monoclinic Li₂MnV(PO₄)₂ in P2₁/m, no. 11
functional: r2SCAN+U
spacing between the uppermost valence band and the next one of like spin: 0.04 eV

monoclinic Ca₂N₂S in C2/c, no. 15
functional: r2SCAN
spacing between the uppermost valence band and the next one of like spin: 0.11 eV

CoF3 in P4/mbm
functional: r2SCAN+U
spacing between the uppermost valence band and the next one of like spin: 0.00 eV

monoclinic CsCrP₂O₂Se₄S in C2, no. 5
functional: r2SCAN+rVV10
spacing between the uppermost valence band and the next one of like spin: 0.33 eV

tetragonal BaCuCmO₂(BO₃) in P4bm, no. 100
functional: r2SCAN
spacing between the uppermost valence band and the next one of like spin: 0.42 eV

monoclinic Mn₃Al₄Cr₂O₁₂ in C2/m, no. 12
functional: r2SCAN+U
spacing between the uppermost valence band and the next one of like spin: 0.00 eV

orthorhombic Zn₃CoO₄ in Pmn2₁, no. 31
functional: r2SCAN+U
spacing between the uppermost valence band and the next one of like spin: 0.00 eV

tetragonal Li₂AcUF₈ in I-4, no. 82
functional: r2SCAN+U
spacing between the uppermost valence band and the next one of like spin: 0.05 eV

triclinic OsTe₂Cl₁₂ in P-1, no. 2
functional: r2SCAN+rVV10
spacing between the uppermost valence band and the next one of like spin: 0.41 eV

monoclinic C₁₄H₁₄CoO₇ in C2/c, no. 15
functional: r2SCAN+rVV10
spacing between the uppermost valence band and the next one of like spin: 0.18 eV

monoclinic V(BF₄)₂ in C2/c, no. 15
functional: r2SCAN+U
spacing between the uppermost valence band and the next one of like spin: 0.00 eV

monoclinic Ba₂CuZnFe₂F₁₄ in C2/c, no. 15
functional: r2SCAN+U
spacing between the uppermost valence band and the next one of like spin: 0.00 eV
absolute VBM↑–VBM↓ separation: 0.83 eV

trigonal MnThBr₆ in P-31m, no. 162
functional: r2SCAN+U+rVV10
spacing between the uppermost valence band and the next one of like spin: 0.00 eV

monoclinic Cu₂V₂O₇ (copper(II) pyrovanadate) in C2/c, no. 15
functional: r2SCAN
spacing between the uppermost valence band and the next one of like spin: 0.14 eV

cubic BaLaCrTiO₆ in F-43m, no. 216
functional: r2SCAN+U
spacing between the uppermost valence band and the next one of like spin: 0.27 eV

monoclinic Sr₂RuSbO₆ in P2₁/c, no. 14
functional: r2SCAN
spacing between the uppermost valence band and the next one of like spin: 0.00 eV